ordered PbZr0.5Ti0.5O3 (space group #6) by r2SCAN shifted to the HSE06 gap -> direct optical absorption onset E_onset at 1 μm⁻¹ 4.10 eV, calculated offset of the absorption onset above the band gap 0.60 eV, direct optical absorption onset E_onset at 10 μm⁻¹ 4.53 eV, α_direct at λ = 589 nm 0.00 per μm, ideal solar cell efficiency for a 0.5 μm thick absorber with direct absorption only 0.1 %
C17H17N3 (space group P-1) by r2SCAN+rVV10 shifted to the HSE06 gap -> direct optical absorption onset E_onset at 1 μm⁻¹ 4.51 eV, calculated offset of the absorption onset above the band gap 0.08 eV, direct optical absorption onset E_onset at 10 μm⁻¹ 4.62 eV, α_direct at λ = 589 nm 0.00 per μm, ideal solar cell efficiency for a 0.5 μm thick absorber with direct absorption only 0.0 %
GaAlS3 (space group #36) by r2SCAN+rVV10 shifted to the HSE06 gap -> direct optical absorption onset E_onset at 1 μm⁻¹ 3.99 eV, calculated offset of the absorption onset above the band gap 0.49 eV, direct optical absorption onset E_onset at 10 μm⁻¹ 4.67 eV, α_direct at λ = 589 nm 0.00 per μm, ideal solar cell efficiency for a 0.5 μm thick absorber with direct absorption only 0.1 %
FrNp2O6 (space group #2) by r2SCAN shifted to the HSE06 gap -> direct optical absorption onset E_onset at 1 μm⁻¹ 3.13 eV, calculated offset of the absorption onset above the band gap 0.09 eV, direct optical absorption onset E_onset at 10 μm⁻¹ 4.83 eV, α_direct at λ = 589 nm 0.00 per μm, ideal solar cell efficiency for a 0.5 μm thick absorber with direct absorption only 3.3 %